First-principles data

| Formula | Symmetry | Case | Functional | r2SCAN electron-phonon coupling constant λ including any spin-orbit correction |
|---|---|---|---|---|
| Nb2MoSe | P4/nmm | spin-orbit: if heavy | linear response in r2SCAN | 0.84 |